DFT results

We ran MACE-MPA-0 (machine-learned potential) on ordered Mg0.5Zn0.5O [P-3m1, No. 164] and found that its volume of the conventional unit cell is 119.2 Å³ and its number of atoms in the cell is 12.
We ran HSE06 on YSc2Pb4 [Immm, No. 71] and found that its volume of the conventional unit cell (14 atoms) is 387.9 Å³.
We ran r2SCAN on ScGa2RhO6 [Cm, No. 8] and found that its volume of the conventional unit cell (Z = 2) is 227.2 Å³.
When cubic CdTe is calculated with PBEsol+D3(BJ), the volume of the conventional unit cell (8 atoms) is 261.2 Å³ and the volume per atom is 32.65 Å³.
We ran r2SCAN on Ac2O2(CN2) [P-3m1, No. 164] and found that its volume of the conventional unit cell (7 atoms) is 128.4 Å³.
When filled skutterudite CeRu4P12 is calculated with HSE06+D3, the volume of the conventional unit cell (Z = 2) is 498.1 Å³.
When Hg2PbBi5 [Cm, No. 8] is calculated with PBEsol, the volume of the conventional unit cell is 466.7 Å³ and the number of atoms in the cell is 16.
When Na4TlI5 [Immm] is calculated with PET-MAD-S 1.6+D3(BJ) (machine-learned potential), the volume of the conventional unit cell (20 atoms) is 685.2 Å³.
We ran LDA on WReS2Se2 [Cm, No. 8] and found that its volume of the conventional unit cell is 217.7 Å³ and its number of formula units Z is 2.
We ran PBEsol on LiRhSe2 [R-3m, No. 166] and found that its volume of the conventional unit cell (hexagonal axes) is 214.9 Å³, its number of atoms in the cell is 12 and its volume per atom is 17.91 Å³.
We ran r²SCAN+rVV10 on MgBeTe2 [Pmc21, No. 26] and found that its volume of the conventional unit cell is 220.8 Å³ and its number of atoms in the cell is 8.
When ScPdAuGa [F-43m, No. 216] is calculated with r2SCAN, the volume of the conventional unit cell is 268.2 Å³ and the number of atoms in the cell is 16.